Q: What does MACE-MPA-0 (machine-learned potential) give for TaHf2GeO8 (Pmm2)?
A: The volume of the unit cell (12 atoms) is 132.3 Å³.

Q: What does r²SCAN give for AlMo2Ti3 (P4/mmm)?
A: The conventional cell volume is 95.99 Å³, the number of atoms in the cell is 6 and the volume per atom is 16.00 Å³.

Task: estimate the PET-OMAD-S (machine-learned potential) result for L10 AlTi.
Answer: volume of the unit cell 31.55 Å³ and number of atoms in the cell 2

Task: estimate the HSE result for MgBeHg6S8 (F-43m).
Answer: cell volume V (64 atoms) 1526 Å³

Task: estimate the r²SCAN+rVV10 result for AuPt4Y4Sr (Cmcm).
Answer: conventional cell volume (40 atoms) 924.0 Å³ and volume per atom 23.10 Å³

Q: What does GGA-PBE give for Al5Pt2O10H3 (R-3m)?
A: The unit-cell volume (hexagonal axes) is 538.8 Å³ and the number of formula units Z is 3.

Task: estimate the r²SCAN result for Sn2Ba3O7 (Cmmm).
Answer: unit cell volume 378.0 Å³ and number of formula units Z 2

Q: What does PBE+U give for Ba5V4AgO15 (R-3m)?
A: The cell volume V (hexagonal axes, Z = 3) is 1022 Å³ and the volume per atom is 13.63 Å³.

Q: What does rSCAN give for RbKSe (F-43m)?
A: The cell volume V is 488.7 Å³ and the number of formula units Z is 4.

Q: What does PET-OMat-S (machine-learned potential) give for SrAu2 (P6/mmm)?
A: The volume of the conventional unit cell (3 atoms) is 79.46 Å³ and the volume per atom is 26.49 Å³.

Q: What does GGA-PBEsol give for Ta4Li3NaO12 (R32)?
A: The cell volume (hexagonal axes) is 655.7 Å³ and the number of formula units Z is 3.

Q: What does HSE06+D3 give for CIN (R3m)?
A: The conventional cell volume (hexagonal axes, Z = 3) is 253.7 Å³.